Computed values

Within r2SCANh, Li3NaSiS4 (Cc, monoclinic) is found to have a total spin moment of 0.00 μB/formula unit.
Mn6HfGe6 (P6/mmm, hexagonal) was studied in DFT-r2SCAN, where its net moment equals 0.00 μB/formula unit.
Within DFT-HSE06, Ce2O2Te (I4/mmm) is found to have a net magnetic moment of 2.0 μB/formula unit.
Within DFT-r2SCAN, NbGaPb2O6 (Cm, monoclinic) is found to have a total spin moment per formula unit of 0.00 μB.
Within vdW-DF-C09, MnPt5 (Cmmm) is found to have a net moment per formula unit of 4.47 μB.
FeZr6Se2 (Pnnm, orthorhombic) was studied in DFT-r2SCAN, where its total magnetic moment per formula unit equals 0.00 μB.
CdVO3 (Cmcm) was studied in DFT-r2SCAN, where its net moment per formula unit equals 0.00 μB.
Within DFT-r2SCAN, CuIn2PSe2 (I-4m2) is found to have a magnetic moment of 0.00 μB/formula unit.
In3ZrMg2 (Cmmm, orthorhombic) was studied in DFT-r2SCAN, where its magnetic moment equals 0.00 μB per formula unit.
Within optB86b-vdW, GaHo (Cmcm, orthorhombic) (remark: 4f moments left out) is found to have a magnetic moment of 0.00 μB/formula unit.
Within DFT-r2SCAN, Pa2CaN4 (Cmcm, orthorhombic) is found to have a total magnetic moment per formula unit of 0.00 μB.
Al3Se (R-3m, rhombohedral) was studied in DFT-r2SCAN, where its net magnetic moment equals 0.00 μB per formula unit.
In5Pd3 (R-3m, rhombohedral) was studied in DFT-r2SCAN, where its net magnetic moment equals 0.00 μB per formula unit.
Within PBEsol+SOC, CoMnGe (I4mm, tetragonal) (remark: another spin order may be lower) is found to have a magnetic moment of 2.96 μB/formula unit.
2H-VSe2 (P63/mmc) was studied in TPSS (remark: other calculations of this phase find no net moment), where its magnetic moment per formula unit equals 0.88 μB.
CoLaGe (P4/nmm, tetragonal) was studied in DFT-r2SCAN, where its total magnetic moment per formula unit equals 0.00 μB.
Within DFT-r2SCAN, MnAc2SiO6 (Fm-3m, cubic) is found to have a net moment per formula unit of 0.00 μB.
Tl2Cu2SnTe4 (Fmm2) was studied in DFT-r2SCAN, where its total spin moment per formula unit equals 0.00 μB.
TaNi2ScO6 (R3, rhombohedral) was studied in AM05, where its magnetic moment equals 0.07 μB/formula unit.
Within DFT-PBEsol, NiMg2O3 (Immm, orthorhombic) is found to have a magnetic moment per formula unit of 0.00 μB.
Eu2H3S3Cl (Pm, monoclinic) was studied in DFT-r2SCAN, where its net magnetic moment equals 14.00 μB per formula unit.
SnMnCu2Te4 (I-42m, tetragonal) was studied in DFT-r2SCAN, where its net magnetic moment equals 0.00 μB/formula unit.
Within DFT-r2SCAN, Al5Co2Mn (I4/mmm, tetragonal) (remark: another spin order may be lower) is found to have a net moment of 1.67 μB/formula unit.
Cs2CuNiCl6 (P-3m1) was studied in HSE12s (remark: another spin order may be lower), where its total magnetic moment per formula unit equals 3.0 μB.
GaIn3O6 (R3, rhombohedral) was studied in r2SCAN+rVV10, where its net moment equals 0.00 μB/formula unit.
Within r2SCANh, BiCdSrH (R-3m, rhombohedral) is found to have a total magnetic moment per formula unit of 0.00 μB.
Ag3Rb3P2 (R-3m, rhombohedral) was studied in r2SCAN+rVV10, where its magnetic moment per formula unit equals 0.00 μB.
Within DFT-PBEsol, NiPtCoFe3 (P3m1, trigonal) (remark: another spin order may be lower) is found to have a total magnetic moment of 10.11 μB per formula unit.
Within DFT-r2SCAN, MnRh2Al (Fm-3m) (remark: other calculations of this phase find no net moment) is found to have a total magnetic moment per formula unit of 4.25 μB.
Within DFT-HSE06, ilmenite NaBiO3 (R-3) is found to have a net moment of 0.00 μB/formula unit.
CoIrCeSi2 (C2, monoclinic) was studied in DFT-PBEsol, where its net moment equals 0.41 μB/formula unit.
PdP8 (C2/m) was studied in r2SCAN+rVV10, where its total magnetic moment equals 0.00 μB per formula unit.